DFT results

Compound	Space group	Case	Theory	Remark	Result
VZnCd2In3	C2/m	-	SevenNet-l3i5 (machine-learned potential)	-	heat of formation 0.13 eV per atom
MnRh3Zn3	R-3m	-	r2SCAN	-	optical reflectivity R at 450 nm 55 %; optical reflectivity R at 550 nm 55 %; optical reflectivity R at 633 nm 58 %; optical reflectivity R at 650 nm 57 %
ordered BeSe0.5S0.5	I-42d	at 600 K	r2SCAN	-	cubic force at classical thermal amplitudes (% of harmonic) 22; percentage contribution of four-phonon processes to the scattering of heat-carrying phonons 9; off-diagonal contribution to lattice thermal conductivity in percent 1
Rb2Zn(SeO3)2	R-3m	-	r2SCAN	-	electron DOS effective mass 0.70 m_0; 300 K effective density of conduction-band states NC 1.5e+19 cm⁻³; energy offset of the second conduction band from the first 0.42 eV; hole eff. mass 7.8 m_0; density of states effective mass of holes 16 m_0; 300 K effective density of valence-band states NV 1.5e+21 cm⁻³
Ti3FePd12	P4/mmm	-	r2SCAN	-	heat of formation -0.54 eV per atom
Zr2ZnAs	P2_1/m	-	r2SCAN	-	volume per atom 18.6 Å^3/atom
PdPt2B	Cmcm	-	r2SCAN	-	4d-projected local density of states at the Fermi level per eV per palladium atom 0.46; 5d-projected local density of states at the Fermi level per eV per platinum atom 0.39; 2p-projected local density of states at the Fermi level per eV per boron atom 0.15
Cu2HgSnS2Se2	C2	-	HSE06	-	volume per atom 23.2 Å^3/atom
TlNiCrCl6	P312	-	r2SCAN+U+rVV10	-	energy separation to the next valence band of the same spin 0.27 eV
Fe2P-type Pt2Ge	P-62m	-	r2SCAN+rVV10	-	calculated energy gap 0.00 eV
Li2NiGeO4	P2/c	-	r2SCAN	-	max. atomic moment 1.62 μB; net magnetization 0.00 T; energy change from FM to the most stable non-FM ordering -4 meV per magnetic atom
Pt2AsSe	P-6m2	-	r2SCAN+rVV10	-	spin polarization of the current (negative for minority spin) 0.00 %; r.m.s. velocity on the Fermi surface 7.31 10⁵ m/s; ωp,min over all directions 5.87 eV; ρ0λ 8.9 10⁻¹⁶ Ω m²; ρλ figure of merit along the optimum axis 6.7 10⁻¹⁶ Ω m²; worst-axis ρλ product 10.7 10⁻¹⁶ Ω m²
Mg2MnRh9	P4/mmm	-	r2SCAN	-	average QTAIM charge of Mg 1.62 e; average QTAIM charge of Mn 0.94 e; average QTAIM charge of Rh -0.46 e
Ca3CrN3	Cmcm	neutral calcium monovacancy (site 1 of 2), 28-atom cell	r2SCAN	doubtful: differences from other cells or methods may come from unequal k-meshes, smearings or other settings	highest spin moment of any atom 0.708 μB
C6H12ClCuNO5	Cc	-	r2SCAN+rVV10	-	elastic shear modulus 10.5 GPa; tensile modulus 27.7 GPa; Poisson ratio 0.32; ρ 2.09 g cm⁻³; bulk modulus under hydrostatic loading 25.1 GPa; universal elastic anisotropy (AU) 2.6
CsPuGeS4	P-1	-	r2SCAN+rVV10	-	convex hull distance ΔE_hull 0.0 meV/atom; atomisation energy per atom 4.38 eV per atom; ρ 4.93 g cm⁻³; formation energy with SOC -1.384 eV per atom